La₆LuScO₂ [#225], -1% biaxial strain in the (001) plane by HSE06 => lowest zone-center optical phonon frequency (negative if imaginary) 45.45 cm⁻¹
TaNb₅In₂ [#139] by PBEsol => lowest zone-center optical phonon frequency (negative if imaginary) 89.41 cm⁻¹
Y6In2GaP3 [C2/m], +1% biaxial strain in the (010) plane by r²SCAN => lowest zone-center optical phonon frequency (negative if imaginary) 48.70 cm⁻¹
Na₂MgHgF₆ [#146], -1% uniaxial strain along [1-100] by PBEsol => lowest zone-center optical phonon frequency (negative if imaginary) 103.6 cm⁻¹, mean electronic dielectric constant ε_∞ 2.355, polarization-averaged long-wavelength refractive index 1.535
CaZr₂TeO₈ [#65], +1.5% biaxial strain in the (001) plane by HSE06 => lowest zone-center optical phonon frequency (negative if imaginary) 103.2 cm⁻¹
MgZrIrIn [F-43m], +3% uniaxial strain along [110], other dimensions held by r²SCAN => lowest zone-center optical phonon frequency (negative if imaginary) 109.0 cm⁻¹, mean electronic dielectric constant ε_∞ 19.25, polarization-averaged long-wavelength refractive index 4.388
Y2NiZn [P4/mmm] by r²SCAN => lowest zone-center optical phonon frequency (negative if imaginary) 94.52 cm⁻¹
Co₂Ga₂Ge [#164] by PET-OMat-S (machine-learned potential) => lowest zone-center optical phonon frequency (negative if imaginary) 134.3 cm⁻¹
Ga5Al2SbAs6 [R3m], +1% uniaxial strain along [11-20] by r²SCAN => lowest zone-center optical phonon frequency (negative if imaginary) 33.53 cm⁻¹
TiZrSSe3 [P3m1], on the lattice of TiPtSSe3 by r2SCAN+rVV10 => lowest zone-center optical phonon frequency (negative if imaginary) 42.87 cm⁻¹
Al₇P₂As₃Sb₂ [#160], +3% biaxial strain in the (10-10) plane, other dimensions held by PET-MAD-S 1.6 (machine-learned potential) => lowest zone-center optical phonon frequency (negative if imaginary) 37.35 cm⁻¹
BNbO₄ [#216], +2% biaxial strain in the (001) plane, other dimensions held by r2SCAN+D3(BJ) => lowest zone-center optical phonon frequency (negative if imaginary) 111.8 cm⁻¹, mean electronic dielectric constant ε_∞ 2.705, polarization-averaged long-wavelength refractive index 1.645, birefringence Δn (n_e − n_o) -0.014
CrGe₄ [#229] by r²SCAN => lowest zone-center optical phonon frequency (negative if imaginary) -63.65 cm⁻¹
La2SbTe [R-3m] by PBEsol => lowest zone-center optical phonon frequency (negative if imaginary) 99.21 cm⁻¹, phonon-limited basal-plane resistivity at room temperature 20.90 uOhm cm, phonon-induced electrical resistivity in the c direction at room temperature 19.98 uOhm cm, electron-phonon coupling strength λ 0.226, electron MFP at room temperature 10.24 nm
Ru₂Co₂Ag [#107] by PBEsol => lowest zone-center optical phonon frequency (negative if imaginary) 95.46 cm⁻¹
NbTaWMo [Pmmm] by HSE06 => lowest zone-center optical phonon frequency (negative if imaginary) 155.5 cm⁻¹
Cs₂MgSnTe₄ [#121] by PBEsol => lowest zone-center optical phonon frequency (negative if imaginary) 40.46 cm⁻¹, mean electronic dielectric constant ε_∞ 6.648, polarization-averaged long-wavelength refractive index 2.578
HfAu2In [Fm-3m] by PBEsol => lowest zone-center optical phonon frequency (negative if imaginary) 85.75 cm⁻¹, electron-phonon coupling strength λ 0.458, electron MFP at room temperature 7.317 nm
HfGe2 [Cmcm], +1.5% biaxial strain in the (001) plane, other dimensions held by r²SCAN => lowest zone-center optical phonon frequency (negative if imaginary) 70.35 cm⁻¹
Ba2YAsO6 [Fm-3m] by r²SCAN => lowest zone-center optical phonon frequency (negative if imaginary) 122.3 cm⁻¹, average lattice thermal conductivity at room temperature 8.772 W/(m·K), average κ_L at room temperature (isotopically pure) 8.807 W/(m·K)
Zr₂Ti₂SnSb [#107], on the lattice of Zr2Ti2BiSb by PET-OMAD-S (machine-learned potential) => lowest zone-center optical phonon frequency (negative if imaginary) 82.26 cm⁻¹
Zr₂Te [#164] by LDA => lowest zone-center optical phonon frequency (negative if imaginary) 140.1 cm⁻¹
delafossite AgInO₂, -3% uniaxial strain along [11-20], other dimensions held by PBEsol => lowest zone-center optical phonon frequency (negative if imaginary) 80.91 cm⁻¹
Sr₂SSe [#123] by r²SCAN => lowest zone-center optical phonon frequency (negative if imaginary) 76.45 cm⁻¹, mean electronic dielectric constant ε_∞ 4.478, average lattice thermal conductivity at room temperature 8.242 W/(m·K), 300 K lattice thermal conductivity (LTC) transverse to the c axis 8.427 W/(m·K), c-axis lattice thermal conductivity at room temperature 7.874 W/(m·K), average κ_L at room temperature (isotopically pure) 8.411 W/(m·K)
BaLa₂Se₄ [#227] by PBEsol => lowest zone-center optical phonon frequency (negative if imaginary) 33.94 cm⁻¹, mean electronic dielectric constant ε_∞ 5.501, polarization-averaged long-wavelength refractive index 2.345, birefringence Δn (n_e − n_o) 0.000
In₄AlGaP₄Sb₂ [#1] by HSE06 => lowest zone-center optical phonon frequency (negative if imaginary) 49.95 cm⁻¹
Tl2SrPb2Se4 [C2/m], on the lattice of Cs2SrPb2Se4 by HSE06 => lowest zone-center optical phonon frequency (negative if imaginary) 15.66 cm⁻¹
SnGeSe₄ [#5], -3% uniaxial strain along [100], other dimensions held by HSE06 => lowest zone-center optical phonon frequency (negative if imaginary) 48.58 cm⁻¹
WRu₂Cu [#225] by PET-OMat-S (machine-learned potential) => lowest zone-center optical phonon frequency (negative if imaginary) 124.2 cm⁻¹
Ni₃ZnC [#221], +0.8% biaxial strain in the (001) plane by PBEsol => lowest zone-center optical phonon frequency (negative if imaginary) 142.8 cm⁻¹
TaNb₂Au₆Pb₃ [#65] by PET-OMAD-S (machine-learned potential) => lowest zone-center optical phonon frequency (negative if imaginary) 27.18 cm⁻¹
Cu2HgSnS4 [I-42m], +2% uniaxial strain along [110] by PBEsol => lowest zone-center optical phonon frequency (negative if imaginary) 43.99 cm⁻¹